CaAu2F12 (P-4m2, No. 115) by r2SCAN+rVV10 => calculated energy band gap 2.2 eV
Cs2ZnOs(CN)6 (Fm-3m) by HSE06 => calculated energy band gap 5.5 eV
NbOBr3 (C2, No. 5) by HSE06 => calculated energy band gap 3.0 eV
La2In (P6_3/mmc, No. 194), +2% biaxial strain in the (0001) plane by r2SCAN => calculated energy band gap 0.0 eV
NaHP2O6 (Cc, No. 9) by HSE06 => calculated energy band gap 7.3 eV
ZrSnF6 (Fm-3m) by HSE06 => calculated energy band gap 5.5 eV
Na3As-type Li3P by r2SCAN => calculated energy band gap 1.1 eV
TlCuO (Cmcm, No. 63) by PBE0 (remark: doubtful: the step to a band edge, which was taken from another method's bands, may not hold here) => calculated energy band gap 2.0 eV
Hf(CN2)2 (C2/m) by HSE06 => calculated energy band gap 3.4 eV
CeHf2O6 (P4_2/mnm, No. 136) by PBE => calculated energy band gap 1.8 eV
NaGaO2 (I-42d, No. 122) by r2SCAN => calculated energy band gap 3.5 eV
Pb3Se2Te(100) (Immm, No. 71), 4.5 Å film by PBE => calculated energy band gap 1.2 eV
hcp Al (P6_3/mmc, No. 194) by PBE => calculated energy band gap 0.0 eV [expt.: Al (phase not stated): band gap 0 eV (a metal, no gap)]
AuGa2 (Fm-3m), +2.4% uniaxial strain along [001] by PBEsol => calculated energy band gap 0.0 eV [expt.: unstrained AuGa2 (CaF2 type, Fm-3m): band gap 0 eV (a metal, no gap)]
Ba2TiSnO6 (P4/mmm, No. 123) by LDA => calculated energy band gap 1.7 eV
CrPd3Zn2 (P4/mmm) by PBE => calculated energy band gap 0.0 eV
Ba2CdO2S (R3m, No. 160) by DD-r2SCANH with spin-orbit coupling => calculated energy band gap 3.8 eV
AgInO2 (P6_3/mmc, No. 194), on the lattice of AgGaO2 by r2SCAN0 => calculated energy band gap 3.0 eV [expt.: unstrained AgInO2 (α, delafossite, R-3m): band gap 1.9 eV]
MgInGaTe4 (I-4, No. 82) by HSE06 => calculated energy band gap 2.1 eV
KNaTi2O5 (Cm) by HSE06 => calculated energy band gap 5.1 eV
Ca3N2 (Ia-3, No. 206) by GW (G0W0 from r2SCAN) => calculated energy band gap 2.2 eV [expt.: band gap 1.55 eV (α, anti-bixbyite)]
LaAuSn (P-6m2), no spin by r2SCAN => calculated energy band gap 0.0 eV
GaAl2P3 (P3m1, No. 156) by LDA => calculated energy band gap 1.4 eV
rock-salt TiN, +1% uniaxial strain along [111] by r2SCAN => calculated energy band gap 0.0 eV [expt.: unstrained TiN (rock-salt (B1), Fm-3m): band gap 0 eV (a metal, no gap)]
GePbC2 (P-4m2, No. 115) by GW (G0W0 from PBE) => calculated energy band gap 0.9 eV
hexagonal La2O2S (P-3m1), at 4 GPa by HSE06@PBE => calculated energy band gap 4.5 eV
SrY2Te3Se3 (Pmmn, No. 59) by r2SCAN+rVV10 => calculated energy band gap 0.0 eV
ordered Cd0.5Zn0.5Te (R3m, No. 160) by HSE06@PBE => calculated energy band gap 1.6 eV
rock-salt PbTe (Fm-3m) by LDA => calculated energy band gap 0.6 eV [expt.: band gap 0.31 eV (rock salt, 300 K)]
Na6SbAsO8 (P23, No. 195) by HSE06 => calculated energy band gap 4.4 eV
Li2AuSb (F-43m, No. 216) by HSE06 => calculated energy band gap 0.0 eV
Na2TlAgF6 (R3) by HSE06 => calculated energy band gap 3.5 eV